LiGdCl₄ (112) surface (I4₁/a), top layer a half-occupied layer of Cl, then Cl, a half-occupied layer of Cl and Cl, from the bulk band edges
functional: HSE06
surface ionization potential (IP): 9.1 eV